r²SCAN + spin-orbit coupling gives holes in Ag(C4H4N2)(NO2) (C2/c) a Seebeck coefficient α for a doping density of 1e+18/cm³ at 300 K of 648 μV K⁻¹, a Seebeck coefficient α for a doping density of 1e+19/cm³ at 300 K of 450 μV K⁻¹, a Seebeck coefficient α for a doping density of 1e+20/cm³ at 300 K of 255 μV K⁻¹ and a Seebeck coefficient α for a doping density of 1e+21/cm³ at 300 K of 82 μV K⁻¹.
HSE06 + spin-orbit coupling predicts that hole-type charge carriers in RhSbO4 (No. 109) has a Seebeck coefficient α for a doping density of 1e+18/cm³ at 300 K of 744 μV K⁻¹, a Seebeck coefficient α for a doping density of 1e+19/cm³ at 300 K of 546 μV K⁻¹, a Seebeck coefficient α for a doping density of 1e+20/cm³ at 300 K of 349 μV K⁻¹ and a Seebeck coefficient α for a doping density of 1e+21/cm³ at 300 K of 165 μV K⁻¹.
r²SCAN + spin-orbit coupling gives n-type conduction in o-HfO2 (No. 29) a Seebeck coefficient α for a doping density of 1e+18/cm³ at 300 K of -682 μV K⁻¹, a Seebeck coefficient α for a doping density of 1e+19/cm³ at 300 K of -484 μV K⁻¹, a Seebeck coefficient α for a doping density of 1e+20/cm³ at 300 K of -289 μV K⁻¹ and a Seebeck coefficient α for a doping density of 1e+21/cm³ at 300 K of -117 μV K⁻¹.
r²SCAN + spin-orbit coupling predicts that hole-type charge carriers in Cu2SiSe3 (No. 9) (remark: The undoped crystal's own electrons and holes change the coefficient by 10 μV/K or more up to 10¹⁸ per cm³ at 600 K and up to 10¹⁹ at 900 K, and the second set's often at heavier doping and lower temperature too. Those values, of which some even have their sign reversed, hang on the gap, and on giving electrons and holes the same relaxation time. r2SCAN usually makes a gap too narrow. HSE06 gives these bands a gap of 1.37 eV) has a Seebeck coefficient α for a doping density of 1e+18/cm³ at 300 K of 540 μV K⁻¹, a Seebeck coefficient α for a doping density of 1e+19/cm³ at 300 K of 347 μV K⁻¹, a Seebeck coefficient α for a doping density of 1e+20/cm³ at 300 K of 179 μV K⁻¹ and a Seebeck coefficient α for a doping density of 1e+21/cm³ at 300 K of 65 μV K⁻¹.
HSE06 + spin-orbit coupling predicts that hole-type charge carriers in NaCaSiO4H (No. 4) (remark: The holes are so heavy that they may hop rather than move in bands, which the calculation assumes) has a Seebeck coefficient α for a doping density of 1e+18/cm³ at 300 K of 754 μV K⁻¹, a Seebeck coefficient α for a doping density of 1e+19/cm³ at 300 K of 556 μV K⁻¹, a Seebeck coefficient α for a doping density of 1e+20/cm³ at 300 K of 358 μV K⁻¹ and a Seebeck coefficient α for a doping density of 1e+21/cm³ at 300 K of 167 μV K⁻¹.
r²SCAN + spin-orbit coupling predicts that n-type conduction in CaBa3Se4 (No. 65) has a Seebeck coefficient α for a doping density of 1e+18/cm³ at 300 K of -469 μV K⁻¹, a Seebeck coefficient α for a doping density of 1e+19/cm³ at 300 K of -280 μV K⁻¹, a Seebeck coefficient α for a doping density of 1e+20/cm³ at 300 K of -124 μV K⁻¹ and a Seebeck coefficient α for a doping density of 1e+21/cm³ at 300 K of -33 μV K⁻¹.
r²SCAN + spin-orbit coupling gives n-type conduction in Sr3Si2P4 (No. 15) a Seebeck coefficient α for a doping density of 1e+20/cm³ at 300 K of -89 μV K⁻¹ and a Seebeck coefficient α for a doping density of 1e+21/cm³ at 300 K of -36 μV K⁻¹.
HSE06 + spin-orbit coupling gives n-type conduction in TaGaO4 (No. 12) a Seebeck coefficient α for a doping density of 1e+18/cm³ at 300 K of -578 μV K⁻¹, a Seebeck coefficient α for a doping density of 1e+19/cm³ at 300 K of -380 μV K⁻¹, a Seebeck coefficient α for a doping density of 1e+20/cm³ at 300 K of -192 μV K⁻¹ and a Seebeck coefficient α for a doping density of 1e+21/cm³ at 300 K of -55 μV K⁻¹.
r²SCAN + spin-orbit coupling predicts that electrons in antiperovskite Mg3AsN (Pm-3m) has a Seebeck coefficient α for a doping density of 1e+18/cm³ at 300 K of -488 μV K⁻¹, a Seebeck coefficient α for a doping density of 1e+19/cm³ at 300 K of -295 μV K⁻¹, a Seebeck coefficient α for a doping density of 1e+20/cm³ at 300 K of -130 μV K⁻¹ and a Seebeck coefficient α for a doping density of 1e+21/cm³ at 300 K of -36 μV K⁻¹.
HSE06 + spin-orbit coupling predicts that hole-type charge carriers in NbLi2O3 (No. 12) has a Seebeck coefficient α for a doping density of 1e+18/cm³ at 300 K of 622 μV K⁻¹, a Seebeck coefficient α for a doping density of 1e+19/cm³ at 300 K of 425 μV K⁻¹, a Seebeck coefficient α for a doping density of 1e+20/cm³ at 300 K of 234 μV K⁻¹ and a Seebeck coefficient α for a doping density of 1e+21/cm³ at 300 K of 86 μV K⁻¹.
HSE06 + spin-orbit coupling predicts that n-type conduction in In2Se3 (No. 44) has a Seebeck coefficient α for a doping density of 1e+18/cm³ at 300 K of -249 μV K⁻¹, a Seebeck coefficient α for a doping density of 1e+19/cm³ at 300 K of -91 μV K⁻¹ and a Seebeck coefficient α for a doping density of 1e+20/cm³ at 300 K of -25 μV K⁻¹.
HSE06 + spin-orbit coupling predicts that n-type conduction in AgLaBaTe2Se (No. 63) has a Seebeck coefficient α for a doping density of 1e+18/cm³ at 300 K of -419 μV K⁻¹, a Seebeck coefficient α for a doping density of 1e+19/cm³ at 300 K of -227 μV K⁻¹ and a Seebeck coefficient α for a doping density of 1e+20/cm³ at 300 K of -77 μV K⁻¹.
HSE06 + spin-orbit coupling gives electrons in Cs2GeCl6 (Fm-3m) a Seebeck coefficient α for a doping density of 1e+18/cm³ at 300 K of -426 μV K⁻¹, a Seebeck coefficient α for a doping density of 1e+19/cm³ at 300 K of -234 μV K⁻¹, a Seebeck coefficient α for a doping density of 1e+20/cm³ at 300 K of -81 μV K⁻¹ and a Seebeck coefficient α for a doping density of 1e+21/cm³ at 300 K of -19 μV K⁻¹.
r²SCAN + spin-orbit coupling gives n-type conduction in AgYBaTeSe2 (No. 63) a Seebeck coefficient α for a doping density of 1e+18/cm³ at 300 K of -485 μV K⁻¹, a Seebeck coefficient α for a doping density of 1e+19/cm³ at 300 K of -289 μV K⁻¹, a Seebeck coefficient α for a doping density of 1e+20/cm³ at 300 K of -114 μV K⁻¹ and a Seebeck coefficient α for a doping density of 1e+21/cm³ at 300 K of -28 μV K⁻¹.
r²SCAN + spin-orbit coupling predicts that hole-type charge carriers in anti-K2NiF4-type Ba4Sb2O (remark: The undoped crystal's own electrons and holes change the coefficient by 10 μV/K or more up to 10¹⁸ per cm³ at 900 K, and the second set's often at heavier doping and lower temperature too. Those values hang on the gap, and on giving electrons and holes the same relaxation time. r2SCAN usually makes a gap too narrow. HSE06 gives these bands a gap of 0.95 eV) has a Seebeck coefficient α for a doping density of 1e+18/cm³ at 300 K of 393 μV K⁻¹, a Seebeck coefficient α for a doping density of 1e+19/cm³ at 300 K of 206 μV K⁻¹, a Seebeck coefficient α for a doping density of 1e+20/cm³ at 300 K of 67 μV K⁻¹ and a Seebeck coefficient α for a doping density of 1e+21/cm³ at 300 K of 29 μV K⁻¹.
r²SCAN + spin-orbit coupling gives hole-type charge carriers in Bi2Sr2Ba (No. 164) (remark: The undoped crystal's own electrons and holes change the coefficient by 10 μV/K or more up to 10¹⁸ per cm³ at 900 K, and the second set's often at heavier doping and lower temperature too. Those values hang on the gap, and on giving electrons and holes the same relaxation time. r2SCAN usually makes a gap too narrow. HSE06 gives these bands a gap of 1.01 eV) a Seebeck coefficient α for a doping density of 1e+18/cm³ at 300 K of 476 μV K⁻¹, a Seebeck coefficient α for a doping density of 1e+19/cm³ at 300 K of 285 μV K⁻¹, a Seebeck coefficient α for a doping density of 1e+20/cm³ at 300 K of 128 μV K⁻¹ and a Seebeck coefficient α for a doping density of 1e+21/cm³ at 300 K of 67 μV K⁻¹.
HSE06 + spin-orbit coupling predicts that electrons in Pb2B2O5 (P1) has a Seebeck coefficient α for a doping density of 1e+18/cm³ at 300 K of -540 μV K⁻¹, a Seebeck coefficient α for a doping density of 1e+19/cm³ at 300 K of -343 μV K⁻¹, a Seebeck coefficient α for a doping density of 1e+20/cm³ at 300 K of -161 μV K⁻¹ and a Seebeck coefficient α for a doping density of 1e+21/cm³ at 300 K of -44 μV K⁻¹.
HSE06 + spin-orbit coupling predicts that hole-type charge carriers in TiSrF6 (No. 225) (remark: The holes are so heavy that they may hop rather than move in bands, which the calculation assumes) has a Seebeck coefficient α for a doping density of 1e+18/cm³ at 300 K of 850 μV K⁻¹, a Seebeck coefficient α for a doping density of 1e+19/cm³ at 300 K of 651 μV K⁻¹, a Seebeck coefficient α for a doping density of 1e+20/cm³ at 300 K of 453 μV K⁻¹ and a Seebeck coefficient α for a doping density of 1e+21/cm³ at 300 K of 255 μV K⁻¹.
HSE06 + spin-orbit coupling gives electrons in half-Heusler ScPtSb (F-43m) a Seebeck coefficient α for a doping density of 1e+18/cm³ at 300 K of -628 μV K⁻¹, a Seebeck coefficient α for a doping density of 1e+19/cm³ at 300 K of -430 μV K⁻¹, a Seebeck coefficient α for a doping density of 1e+20/cm³ at 300 K of -235 μV K⁻¹ and a Seebeck coefficient α for a doping density of 1e+21/cm³ at 300 K of -75 μV K⁻¹.
r²SCAN + spin-orbit coupling gives hole-type charge carriers in NdNaS2 (No. 166) a Seebeck coefficient α for a doping density of 1e+18/cm³ at 300 K of 650 μV K⁻¹, a Seebeck coefficient α for a doping density of 1e+19/cm³ at 300 K of 451 μV K⁻¹, a Seebeck coefficient α for a doping density of 1e+20/cm³ at 300 K of 255 μV K⁻¹ and a Seebeck coefficient α for a doping density of 1e+21/cm³ at 300 K of 88 μV K⁻¹.
HSE06 + spin-orbit coupling gives hole-type charge carriers in Rb2GeSi3O9 (No. 176) a Seebeck coefficient α for a doping density of 1e+18/cm³ at 300 K of 695 μV K⁻¹, a Seebeck coefficient α for a doping density of 1e+19/cm³ at 300 K of 497 μV K⁻¹, a Seebeck coefficient α for a doping density of 1e+20/cm³ at 300 K of 300 μV K⁻¹ and a Seebeck coefficient α for a doping density of 1e+21/cm³ at 300 K of 120 μV K⁻¹.
HSE06 + spin-orbit coupling gives hole-type charge carriers in WO3 (No. 62) a Seebeck coefficient α for a doping density of 1e+18/cm³ at 300 K of 767 μV K⁻¹, a Seebeck coefficient α for a doping density of 1e+19/cm³ at 300 K of 569 μV K⁻¹, a Seebeck coefficient α for a doping density of 1e+20/cm³ at 300 K of 373 μV K⁻¹ and a Seebeck coefficient α for a doping density of 1e+21/cm³ at 300 K of 192 μV K⁻¹.
HSE06 + spin-orbit coupling predicts that n-type conduction in In2SbP (No. 122) has a Seebeck coefficient α for a doping density of 1e+18/cm³ at 300 K of -136 μV K⁻¹ and a Seebeck coefficient α for a doping density of 1e+19/cm³ at 300 K of -42 μV K⁻¹.
r²SCAN + spin-orbit coupling predicts that holes in Mg2C3 (Pnnm) has a Seebeck coefficient α for a doping density of 1e+18/cm³ at 300 K of 614 μV K⁻¹, a Seebeck coefficient α for a doping density of 1e+19/cm³ at 300 K of 416 μV K⁻¹, a Seebeck coefficient α for a doping density of 1e+20/cm³ at 300 K of 222 μV K⁻¹ and a Seebeck coefficient α for a doping density of 1e+21/cm³ at 300 K of 70 μV K⁻¹.
r²SCAN + spin-orbit coupling gives n-type conduction in MgGe2O5 (No. 2) a Seebeck coefficient α for a doping density of 1e+18/cm³ at 300 K of -355 μV K⁻¹, a Seebeck coefficient α for a doping density of 1e+19/cm³ at 300 K of -170 μV K⁻¹ and a Seebeck coefficient α for a doping density of 1e+20/cm³ at 300 K of -48 μV K⁻¹.
HSE06 + spin-orbit coupling predicts that n-type conduction in Y2SrBa3Sb2O12 (No. 146) has a Seebeck coefficient α for a doping density of 1e+18/cm³ at 300 K of -378 μV K⁻¹, a Seebeck coefficient α for a doping density of 1e+19/cm³ at 300 K of -190 μV K⁻¹, a Seebeck coefficient α for a doping density of 1e+20/cm³ at 300 K of -58 μV K⁻¹ and a Seebeck coefficient α for a doping density of 1e+21/cm³ at 300 K of -40 μV K⁻¹.
HSE06 + spin-orbit coupling gives n-type conduction in WMgCa2O6 (No. 14) a Seebeck coefficient α for a doping density of 1e+18/cm³ at 300 K of -571 μV K⁻¹, a Seebeck coefficient α for a doping density of 1e+19/cm³ at 300 K of -374 μV K⁻¹, a Seebeck coefficient α for a doping density of 1e+20/cm³ at 300 K of -197 μV K⁻¹ and a Seebeck coefficient α for a doping density of 1e+21/cm³ at 300 K of -109 μV K⁻¹.
r²SCAN + spin-orbit coupling gives hole-type charge carriers in Na3BO3 (No. 14) (remark: The holes are so heavy that they may hop rather than move in bands, which the calculation assumes) a Seebeck coefficient α for a doping density of 1e+18/cm³ at 300 K of 768 μV K⁻¹, a Seebeck coefficient α for a doping density of 1e+19/cm³ at 300 K of 570 μV K⁻¹, a Seebeck coefficient α for a doping density of 1e+20/cm³ at 300 K of 372 μV K⁻¹ and a Seebeck coefficient α for a doping density of 1e+21/cm³ at 300 K of 180 μV K⁻¹.
r²SCAN + spin-orbit coupling predicts that n-type conduction in CuRb3O2 (No. 14) has a Seebeck coefficient α for a doping density of 1e+18/cm³ at 300 K of -457 μV K⁻¹, a Seebeck coefficient α for a doping density of 1e+19/cm³ at 300 K of -263 μV K⁻¹, a Seebeck coefficient α for a doping density of 1e+20/cm³ at 300 K of -97 μV K⁻¹ and a Seebeck coefficient α for a doping density of 1e+21/cm³ at 300 K of -16 μV K⁻¹.
r²SCAN + spin-orbit coupling gives electrons in Be2Sn2As3P (C2) (remark: The undoped crystal's own electrons and holes change the coefficient by 10 μV/K or more up to 10¹⁸ per cm³ at 900 K, and the second set's often at heavier doping and lower temperature too. Those values hang on the gap, and on giving electrons and holes the same relaxation time. r2SCAN usually makes a gap too narrow. HSE06 gives these bands a gap of 1.26 eV) a Seebeck coefficient α for a doping density of 1e+18/cm³ at 300 K of -444 μV K⁻¹, a Seebeck coefficient α for a doping density of 1e+19/cm³ at 300 K of -251 μV K⁻¹, a Seebeck coefficient α for a doping density of 1e+20/cm³ at 300 K of -93 μV K⁻¹ and a Seebeck coefficient α for a doping density of 1e+21/cm³ at 300 K of -50 μV K⁻¹.
r²SCAN + spin-orbit coupling gives n-type conduction in ZnMg2O3 (No. 164) a Seebeck coefficient α for a doping density of 1e+18/cm³ at 300 K of -355 μV K⁻¹, a Seebeck coefficient α for a doping density of 1e+19/cm³ at 300 K of -170 μV K⁻¹ and a Seebeck coefficient α for a doping density of 1e+20/cm³ at 300 K of -48 μV K⁻¹.
r²SCAN + spin-orbit coupling gives electrons in CaCu4P2 (P42/mnm) (remark: The undoped crystal's own electrons and holes change the coefficient by 10 μV/K or more up to 10²¹ per cm³ at 300 K, up to 10²¹ at 600 K and up to 10²¹ at 900 K, and the second set's often at heavier doping and lower temperature too. Those values hang on the overlap, and on giving electrons and holes the same relaxation time. r2SCAN can close a real gap) a Seebeck coefficient α for a doping density of 1e+18/cm³ at 300 K of -5 μV K⁻¹, a Seebeck coefficient α for a doping density of 1e+19/cm³ at 300 K of -5 μV K⁻¹, a Seebeck coefficient α for a doping density of 1e+20/cm³ at 300 K of -4 μV K⁻¹ and a Seebeck coefficient α for a doping density of 1e+21/cm³ at 300 K of -4 μV K⁻¹.